{"compound": "Ta4Ru", "space_group": "I4/m, tetragonal", "system": "(110) face, 10.2 Å slab", "method": "DFT-HSE06", "remark": "doubtful: it includes the strain energy of another functional's geometry", "surface energy [J/m²]": 3.4}
{"compound": "HfZr2Pt4As4", "space_group": "Pm, monoclinic", "method": "DFT-r2SCAN", "mean distance from the Pt site to its first shell of neighbours [Å]": 2.798}
{"compound": "SrB2Se4", "space_group": "Cc, monoclinic", "method": "DFT-r2SCAN", "remark": "signs depend on the cell's orientation", "piezoelectric stress coefficient (e31) [C/m²]": 0.24, "piezoelectric stress coefficient (e32) [C/m²]": -0.08, "piezoelectric stress coefficient (e33) [C/m²]": 0.55, "piezoelectric stress coefficient (e35) [C/m²]": -0.09}
{"compound": "dipotassium triselenide", "space_group": "Cmc2_1, orthorhombic", "method": "r²SCAN+rVV10 shifted to the HSE06 gap", "calculated onset above band gap [eV]": 0.13, "onset of direct absorption at 10 per μm [eV]": 1.97, "direct absorption at 589 nm [per μm]": 14, "efficiency of an ideal solar cell 0.5 μm thick by direct absorption [%]": 26.7}
{"compound": "Sc2ZrSb3", "space_group": "I4/mmm", "method": "r²SCAN+rVV10", "states at the Fermi level [per eV per atom]": 0.35}
{"compound": "TaNiCu", "space_group": "P-6m2, hexagonal", "system": "(11-20) face, 8.3 Å slab", "method": "DFT-r2SCAN", "density of states within about 0.2 eV of the Fermi level [states/eV per atom]": 0.897}
{"compound": "HfZr2Pt4Sb4", "space_group": "I-42m, tetragonal", "system": "holes", "method": "r²SCAN + spin-orbit coupling", "remark": "The undoped crystal's own electrons and holes change the coefficient by 10 μV/K or more up to 10¹⁸ per cm³ at 900 K, and the second set's often at heavier doping and lower temperature too. Those values hang on the gap, and on giving electrons and holes the same relaxation time. HSE06 gives these bands a gap of 1.15 eV", "Seebeck coefficient at 900 K (doping 1e+18 per cm³) [μV/K]": 529, "Seebeck coefficient at 900 K (doping 1e+19 per cm³) [μV/K]": 516, "Seebeck coefficient at 900 K (doping 1e+20 per cm³) [μV/K]": 323, "Seebeck coefficient at 900 K (doping 1e+21 per cm³) [μV/K]": 144}
{"compound": "Sr3Ir4Si4", "space_group": "Immm, orthorhombic", "method": "DFT-r2SCAN", "colour CIELAB (L*)": 78, "colour CIELAB (a*)": -1, "colour CIELAB (b*)": 5, "colour CIELAB (C*)": 6}
{"compound": "Ta2CrB2", "space_group": "P4/mbm", "system": "(110) surface, ending in B over Ta2B2", "method": "DFT-r2SCAN", "work function [eV]": 5.0}
{"compound": "Ca6Pt2O", "space_group": "P2_1/c, monoclinic", "method": "DFT-r2SCAN", "volume [Å³ per atom]": 25}
{"compound": "Mg5Pd6Sb", "space_group": "Cmmm, orthorhombic", "method": "DFT-r2SCAN", "electrons per atom (filled shells, Pd 4d)": 9.6, "band centre from the Fermi level (filled shells, Pd 4d) [eV]": -3.28, "electrons per atom (filled shells, Sb 5s)": 1.6, "band centre from the Fermi level (filled shells, Sb 5s) [eV]": -10.32, "electrons per atom (filled shells, Sb 5p)": 3.8, "band centre from the Fermi level (filled shells, Sb 5p) [eV]": -4.28}
{"compound": "NH4Ga(NH3)F4", "space_group": "C2/m, monoclinic", "system": "(110) face, top layer H, then H and NH2, from the bulk band edges", "method": "r²SCAN+rVV10", "surface electron affinity [eV]": 1.2}
{"compound": "a-Al0.72Ta0.28Ox", "method": "r²SCAN+rVV10", "remark": "a learned potential made the glass; this method failed its lab check; its conductivities tend to be low", "Allen-Feldman thermal conductivity at 300 K [W/(m K)]": 0.930, "thermal diffusivity at 300 K [mm²/s]": 0.399}
{"compound": "Ge3Si11", "space_group": "R3m, rhombohedral", "method": "DFT-r2SCAN", "remark": "without LO-TO splitting", "top optical phonon [cm⁻¹]": 504}
{"compound": "G-phase Zr6Ni16Ge7", "system": "(111) face, spin-paired calculation", "method": "DFT-r2SCAN", "surface energy [J/m²]": 2.1}
{"compound": "Lu1.792Sc0.208O3", "space_group": "Ia-3, cubic", "system": "random alloy", "method": "DFT-HSE06", "calculated band gap with spin-orbit coupling [eV]": 5.24}
{"compound": "Mg2CdZnO4", "space_group": "P4/mmm, tetragonal", "system": "neutral oxygen-site vacancy (V(O)) (next to 4 Cd and 2 Zn), 32 atoms/cell", "method": "DFT-HSE06", "calculated widest gap near the Fermi level [eV]": 1.226, "calculated gap between filled and empty levels [eV]": 1.226}
{"compound": "GaSb(110)/cubic GeTe(110) heterostructure", "method": "r²SCAN+rVV10 with HSE06 band edges", "valence offset (film less substrate) [eV]": 0.0237, "conduction offset (film less substrate) [eV]": 0.357}
{"compound": "B5As2Sb3", "space_group": "Imm2, orthorhombic", "method": "DFT-PBEsol", "lowest optical phonon at the zone centre (negative if imaginary) [cm⁻¹]": 102.2}
{"compound": "Sc4SiSe3", "space_group": "I4/mmm, tetragonal", "method": "linear response in r²SCAN", "electron-phonon coupling λ": 0.28}
{"compound": "HgCdTe2(001) [zincblende (100)]/BAs(100)", "method": "r²SCAN+rVV10", "work of separation [J/m²]": 1.29, "shortest distance across [Å]": 2.26, "interface dipole [eV]": -0.794}
{"compound": "Nb3NiC", "space_group": "Cmcm", "method": "DFT-r2SCAN", "interband ε2 (0.5 eV)": 79, "interband ε2 (0.75 eV)": 61, "interband ε2 (1 eV)": 37, "interband ε2 (1.25 eV)": 34, "interband ε2 (1.5 eV)": 32, "interband ε2 (2 eV)": 23}
{"compound": "MgV3Fe8", "space_group": "R3m, rhombohedral", "method": "BEEF-vdW", "remark": "doubtful", "density of states within about 0.4 eV of the Fermi level [states/eV per atom]": 1.068, "spin polarisation near the Fermi level [%]": -19.97, "largest spin moment on one atom [μB]": 2.042}
{"compound": "cubic SrTiO3", "space_group": "Pm-3m", "method": "r²SCAN with the gap of HSE06, with independent particles", "film's extinction coefficient k at 532 nm": 0.00, "film's refractive index n at 532 nm": 2.34}